Formula	Symmetry	Theory	Result
EuGaSn	P63/mmc	DFT (r2SCAN)	mean phonon frequency (Eu) 84 cm-1; mean phonon frequency (Ga) 141 cm-1; mean phonon frequency (Sn) 110 cm-1
ThRh2	P63/mmc	DFT (r2SCAN)	mean phonon frequency (Th) 92 cm-1; mean phonon frequency (Rh) 105 cm-1
Na6Pb3P4S16	R3m	DFT (r2SCAN)	mean phonon frequency (Na) 125 cm-1; mean phonon frequency (Pb) 59 cm-1; mean phonon frequency (P) 403 cm-1; mean phonon frequency (S) 229 cm-1
δ-strontium metasilicate	-	DFT (r2SCAN)	mean phonon frequency (Sr) 137 cm-1; mean phonon frequency (Si) 585 cm-1; mean phonon frequency (O) 486 cm-1
Co4MnSe8	F-43m	DFT (r2SCAN)	mean phonon frequency (Co) 211 cm-1; mean phonon frequency (Mn) 204 cm-1; mean phonon frequency (Se) 160 cm-1
SrZnOSe	P63mc	DFT (r2SCAN)	mean phonon frequency (Sr) 130 cm-1; mean phonon frequency (Zn) 154 cm-1; mean phonon frequency (O) 382 cm-1; mean phonon frequency (Se) 142 cm-1
CdGa4P4S	R3m	DFT (r2SCAN)	mean phonon frequency (Cd) 104 cm-1; mean phonon frequency (Ga) 178 cm-1; mean phonon frequency (P) 315 cm-1; mean phonon frequency (S) 267 cm-1
HoBi2O4I	P4/mmm	DFT (r2SCAN)	mean phonon frequency (Ho) 123 cm-1; mean phonon frequency (Bi) 113 cm-1; mean phonon frequency (O) 385 cm-1; mean phonon frequency (I) 73 cm-1
copper(I) chloride	Pa-3	DFT (r2SCAN)	mean phonon frequency (Cu) 99 cm-1; mean phonon frequency (Cl) 189 cm-1
AgZn2AlTe4	I-42m	r2SCAN+rVV10	mean phonon frequency (Ag) 85 cm-1; mean phonon frequency (Zn) 134 cm-1; mean phonon frequency (Al) 286 cm-1; mean phonon frequency (Te) 114 cm-1
PdCrTiO6	P42nm	DFT (r2SCAN)	mean phonon frequency (Pd) 261 cm-1; mean phonon frequency (Cr) 301 cm-1; mean phonon frequency (Ti) 252 cm-1; mean phonon frequency (O) 460 cm-1
Ca4Bi2O	I4/mmm	r2SCAN+rVV10	mean phonon frequency (Ca) 172 cm-1; mean phonon frequency (Bi) 76 cm-1; mean phonon frequency (O) 291 cm-1